First-principles data

formula; symmetry; system; theory; remark; result
Sn5Ce3; Cmcm; (221) face; r²SCAN; -; γ_surf 0.72 J/m2
Np4SrO12; C2/m; -; r²SCAN; -; net μ_spin (SOC) 3.62 μB per formula unit
FeAlF6; R-3; at 600 K; r²SCAN+U; -; "lattice thermal conductivity κL of an individual 100 nm crystallite along the a axis 3.5 W m⁻¹ K⁻¹; phonon thermal conductivity in the b direction inside one 100 nm grain 3.5 W m⁻¹ K⁻¹; lattice thermal conductivity κL of an individual 100 nm crystallite along the c axis 4.6 W m⁻¹ K⁻¹"
SbAlTe3; P21/m; (010) surface, 6.1 Å film; r²SCAN; -; CBM depth below vacuum 4.43 eV
ScTa2Fe3; P4/mmm; -; r²SCAN; -; "ε′(633 nm) 8.0; imaginary dielectric function ε2(633 nm) 23"
Ba2Sr6RhPt; Fm-3m; -; r²SCAN; -; net μ_spin (SOC) 1.15 μB per formula unit
SnSi3GeO9; C2; -; r²SCAN; doubtful; hole effective mass mh* harmonically averaged over directions 4.321 m_e
Ru5NiIr5Co; Imm2; -; PBEsol+DMFT; -; "largest lasting magnetic moment of any d shell in the paramagnetic regime 0.585 Bohr magnetons; largest unscreened (instantaneous) d-shell local moment 1.617 Bohr magnetons; quasiparticle mass enhancement 1.308"
Al6CoSi2; P-62m; -; optB86b-vdW; doubtful: it includes the strain energy of another functional's geometry; heat of formation -0.17 eV/atom
AlRhZr2; Amm2; -; r²SCAN; -; "unscreened free-carrier plasma energy ħω_p 3.36 eV; smallest principal value of unscreened ħω_p 2.64 eV; lowest-energy plasmon 14.46 eV; LSPR quality factor −ε′/ε″ (λ = 633 nm) 0.24; solar absorptance of an opaque sample 39 %; fraction of daylight transmitted by a 10-nm-thick film 23 %"
SnGe4C; I-4m2; -; r²SCAN; -; "lattice parameter a 3.845 Å; unit cell dimension c 16.73 Å; theoretical density 5.657 g cm⁻³; average nearest-neighbor distance ⟨dNN⟩ 2.323 Å; minimum distance from Sn to its nearest neighbors 2.558 Å; longest Sn bond length in the first coordination shell 2.558 Å"
2H-molybdenum(IV) sulfide; P6_3/mmc; N incorporated on the S sublattice; r²SCAN+rVV10 with HSE06 band edges; The perfect crystal gains by a distortion that a defect or a carrier set off in another calculation, so it is probably unstable at 0 K, and these numbers are for the undistorted form; "charge-state transition level (0/−1) referenced to the VBM 0.15 eV; charge-state transition level (0/−1) under the CBM 1.29 eV"
Hf3Y4O12; P-1; Mg incorporated on the Y sublattice, Wyckoff position 2i (0.11, 0.13, 0.4), at the chemical potential limit that most favours the defect; r²SCAN with HSE06 band edges; -; midgap formation energy 0.11 eV
AgTaCl6; R-3; +1.5% biaxial strain in the (0001) plane; HSE06+BSE; -; "exciton binding energy (lowest direct state) 0.895 eV; energy of the lowest optically active exciton 2.715 eV"
WMo3Te4S4; P-6m2; -; r²SCAN+rVV10; -; "Fermi-level DOS projected onto W 5d orbitals (per eV per W atom) 0.035; Fermi-level DOS projected onto Mo 4d orbitals (per eV per Mo atom) 0.10; Fermi-level DOS projected onto Te 5s orbitals (per eV per Te atom) 0.00; Fermi-level DOS projected onto Te 5p orbitals (per eV per Te atom) 0.19; Fermi-level DOS projected onto S 3p orbitals (per eV per S atom) 0.005"
AlTi2O; P6_3/mmc; sulfur dissolved at low concentration; r²SCAN; it replaces O; "dissolution enthalpy under solute-saturated conditions 1.70 eV; ΔV on adding the solute 13.2 Å³ per solute atom"